Computed values

- monoclinic Zn₁₁RuZr (C2/m): r2SCAN meta-GGA E_above_hull 75 meV atom⁻¹, cohesion energy 2.32 eV atom⁻¹, DOS at E_F 0.38 per eV per atom, unrenormalized Sommerfeld coefficient γ_0 11.4 mJ/(mol K²), ρ 7.92 g cm⁻³
- cubic Al₂₀Cr₂Ca (Fd3̄m): r2SCAN meta-GGA E_above_hull 6 meV atom⁻¹, cohesion energy 3.63 eV atom⁻¹, DOS at E_F 0.34 per eV per atom, unrenormalized Sommerfeld coefficient γ_0 18.6 mJ/(mol K²), ρ 3.05 g cm⁻³
- trigonal MnAgSe₂ (P3̄m1): r2SCAN meta-GGA E_above_hull 26 meV atom⁻¹, cohesion energy 3.30 eV atom⁻¹, DOS at E_F 0.34 per eV per atom, unrenormalized Sommerfeld coefficient γ_0 3.24 mJ/(mol K²), ρ 6.56 g cm⁻³
- MgRh6GeAs3 (P-6m2): r2SCAN meta-GGA E_above_hull 3 meV atom⁻¹, cohesion energy 4.85 eV atom⁻¹, DOS at E_F 0.45 per eV per atom, unrenormalized Sommerfeld coefficient γ_0 11.7 mJ/(mol K²), ρ 9.39 g cm⁻³
- orthorhombic Zn₃Ca₂Ge (Fmmm): r2SCAN meta-GGA E_above_hull 32 meV atom⁻¹, cohesion energy 2.52 eV atom⁻¹, DOS at E_F 0.44 per eV per atom, unrenormalized Sommerfeld coefficient γ_0 6.18 mJ/(mol K²), ρ 4.61 g cm⁻³
- tetragonal Co₄Y₂Si₃P (P4mm): r2SCAN meta-GGA E_above_hull 9 meV atom⁻¹, cohesion energy 5.29 eV atom⁻¹, DOS at E_F 0.44 per eV per atom, unrenormalized Sommerfeld coefficient γ_0 10.4 mJ/(mol K²), ρ 6.15 g cm⁻³
- rhombohedral PuB₂H₈ (R3̄m): r2SCAN meta-GGA E_above_hull 48 meV atom⁻¹, cohesion energy 3.41 eV atom⁻¹, DOS at E_F 0.019 per eV per atom, unrenormalized Sommerfeld coefficient γ_0 0.4 mJ/(mol K²), ρ 4.92 g cm⁻³, DFT+SOC formation energy -0.256 eV atom⁻¹
- cubic Ni₂BiO₄ (Fd3̄m): r2SCAN+U E_above_hull 56 meV atom⁻¹, DOS at E_F 0.22 per eV per atom, unrenormalized Sommerfeld coefficient γ_0 3.71 mJ/(mol K²), ρ 7.67 g cm⁻³, DFT+SOC formation energy -1.105 eV atom⁻¹
- tetragonal Ru₅WSc₂Si₂ (P4/mbm): r2SCAN meta-GGA E_above_hull 0.0 meV atom⁻¹, cohesion energy 6.33 eV atom⁻¹, DOS at E_F 0.08 per eV per atom, unrenormalized Sommerfeld coefficient γ_0 2.0 mJ/(mol K²), ρ 9.21 g cm⁻³, DFT+SOC formation energy -0.644 eV atom⁻¹
- La2SbP (P4/mmm): r2SCAN+rVV10 E_above_hull 93 meV atom⁻¹, cohesion energy 5.28 eV atom⁻¹, DOS at E_F 0.04 per eV per atom, unrenormalized Sommerfeld coefficient γ_0 0.36 mJ/(mol K²), ρ 5.69 g cm⁻³, DFT+SOC formation energy -1.580 eV atom⁻¹
- tetragonal Zr₄MgN₅ (I4/m): r2SCAN meta-GGA E_above_hull 13 meV atom⁻¹, cohesion energy 6.67 eV atom⁻¹, DOS at E_F 0.21 per eV per atom, unrenormalized Sommerfeld coefficient γ_0 4.8 mJ/(mol K²), ρ 6.49 g cm⁻³
- monoclinic PtPd₃B₂ (Pm): r2SCAN meta-GGA E_above_hull 0.0 meV atom⁻¹, cohesion energy 5.36 eV atom⁻¹, DOS at E_F 0.27 per eV per atom, unrenormalized Sommerfeld coefficient γ_0 3.72 mJ/(mol K²), ρ 11.57 g cm⁻³, DFT+SOC formation energy -0.288 eV atom⁻¹
- tetragonal ordered Zr₀.₅Ti₀.₅N (P4/mmm): r2SCAN meta-GGA E_above_hull 87 meV atom⁻¹, cohesion energy 6.85 eV atom⁻¹, DOS at E_F 0.41 per eV per atom, unrenormalized Sommerfeld coefficient γ_0 1.94 mJ/(mol K²), ρ 6.35 g cm⁻³
- monoclinic MnCrY₂Si₂C (Cm): r2SCAN meta-GGA E_above_hull 3 meV atom⁻¹, cohesion energy 5.18 eV atom⁻¹, DOS at E_F 0.24 per eV per atom, unrenormalized Sommerfeld coefficient γ_0 3.92 mJ/(mol K²), ρ 5.07 g cm⁻³
- Hg2InBi5 (Cm): r2SCAN+rVV10 E_above_hull 106 meV atom⁻¹, cohesion energy 2.01 eV atom⁻¹, DOS at E_F 0.37 per eV per atom, unrenormalized Sommerfeld coefficient γ_0 7.04 mJ/(mol K²), ρ 10.77 g cm⁻³, DFT+SOC formation energy 0.084 eV atom⁻¹
- trigonal Al₂Rh₃Mn (P3̄m1): r2SCAN meta-GGA E_above_hull 0.0 meV atom⁻¹, cohesion energy 5.43 eV atom⁻¹, DOS at E_F 0.21 per eV per atom, unrenormalized Sommerfeld coefficient γ_0 3.00 mJ/(mol K²), ρ 8.58 g cm⁻³